At the PET-MAD-S 1.6+D3(BJ) (machine-learned potential) level, B2NP (space group Pmn21) shows a lowest zone-center optical phonon frequency (negative if imaginary) of 260.3 cm^-1.
According to PET-OMAD-S (machine-learned potential), VRh₂Pt (space group P4/mmm) has a lowest zone-center optical phonon frequency (negative if imaginary) of 121.1 cm^-1.
At the HSEsol level, C15 TiCr₂ (-1.5% isotropic strain within the (001) plane) shows a lowest zone-center optical phonon frequency (negative if imaginary) of 247.1 cm^-1.
According to PBEsol, MoRu₂Cu (space group P4/mmm) has a lowest zone-center optical phonon frequency (negative if imaginary) of 45.67 cm^-1.
According to HSE06, SrCa₂LaNi (space group P4/mmm) (-2.25% isotropic strain within the (100) plane) has a lowest zone-center optical phonon frequency (negative if imaginary) of 51.90 cm^-1.
According to r2SCAN, BaCo₂F₆ (space group P3̄1m) has a lowest zone-center optical phonon frequency (negative if imaginary) of 70.98 cm^-1.
At the PET-MAD-S 1.6 (machine-learned potential) level, Zr₂Se (space group P6₃/mmc) (+1% isotropic strain within the (112̄0) plane) shows a lowest zone-center optical phonon frequency (negative if imaginary) of 66.13 cm^-1.
At the PET-OMat-S (machine-learned potential) level, Y2VCu3 (space group R-3m) shows a lowest zone-center optical phonon frequency (negative if imaginary) of 56.83 cm^-1.
According to PET-OMAD-S (machine-learned potential), Al2PAs (space group P3m1) (+1.2% biaxial strain in the (0001) plane) has a lowest zone-center optical phonon frequency (negative if imaginary) of 79.18 cm^-1, an orientation-averaged phonon thermal conductivity at 300 K of 41.60 W m⁻¹ K⁻¹, a lattice contribution to the thermal conductivity normal to the c axis at 300 K of 46.25 W m⁻¹ K⁻¹, a lattice thermal conductivity in the c direction at 300 K of 32.31 W m⁻¹ K⁻¹ and a direction-averaged lattice contribution to the thermal conductivity at 300 K with every element isotopically pure of 41.60 W m⁻¹ K⁻¹.
At the PET-OMat-S (machine-learned potential) level, Ca₁₀SeSTe₈ (space group C222) (remark: doubtful: it relaxed to a cell whose proportions differ from the given one's by over 8%) shows a lowest zone-center optical phonon frequency (negative if imaginary) of -31.72 cm^-1.
According to r2SCAN, Ca2RuIrGaSi (space group Pmm2) (+6.75% shear strain between [010] and [100]) has a lowest zone-center optical phonon frequency (negative if imaginary) of 123.1 cm^-1.
According to PBEsol, RhCuTe₄ (space group P2/m) (+1.6% axial strain along [100] at fixed cross-section) has a lowest zone-center optical phonon frequency (negative if imaginary) of 64.97 cm^-1.